Computed values

HSE06 gives RuSn2 in I4/mcm (+0.8% biaxial strain in the (100) plane) a lowest zone-center optical phonon frequency (negative if imaginary) of 89.66 cm⁻¹.

r2SCAN predicts that a (110) slab of Ga3Sc2La3O12 in Ia-3d, no. 230 (remark: may be polar) has a specific surface energy of 1.63 J m-2.

r²SCAN+rVV10 gives Cu2Ca3O4Br2 in I4/mmm, no. 139 an exfoliation energy of 18.4 meV/Å², an exfoliation energy of 25 meV atom⁻¹, a monolayer ionization potential of 6.00 eV and a monolayer electron affinity of 5.50 eV.

r²SCAN with HSE06 band edges gives a Li_Sr center in TaInSr2O6 in C2/m, no. 12 (in the growth that favours it most) a defect formation energy ΔHD,q (q = +2, EF = EV) of 1.20 eV, a defect formation energy ΔHD,q (q = 0, EF = EV) of 2.31 eV and a defect formation energy ΔHD,q (q = -1, EF = EV) of 3.36 eV.